With DFT (PBEsol), we obtain for CsAg2OCl (P4/mmm, #123) a unit cell volume (5 atoms) of 117.7 Å³. Calculations on NbNi2Si2 (I4/mmm, #139) with r2SCAN meta-GGA yield a unit cell volume of 127.6 Å³, a number of atoms in the cell of 10 and a volume per atom of 12.76 Å³. Calculations on MoTe2 (P-6m2, #187) with r2SCAN+rVV10 yield a unit cell volume of 312.8 Å³ and a number of atoms in the cell of 12. Calculations on GeS (R3m, #160) with r2SCAN+rVV10 yield a unit cell volume (hexagonal axes) of 123.2 Å³ and a number of formula units Z of 3. With DFT (PBE), we obtain for Zr3NbTi4Si8 (Pmm2, #25) a unit cell volume of 257.4 Å³ and a number of formula units Z of 1. Calculations on NdFe2In9 (P6/mmm) with DFT (PBE) yield a unit cell volume (Z = 1) of 279.2 Å³. Calculations on Mg2ZnV2O8 (C2/m) with HISS yield a unit cell volume (Z = 2) of 282.7 Å³. With DFT (PBE), we obtain for Mg2As2O5 (C2/c, #15) a unit cell volume of 617.8 Å³, a number of atoms in the cell of 36 and a volume per atom of 17.16 Å³.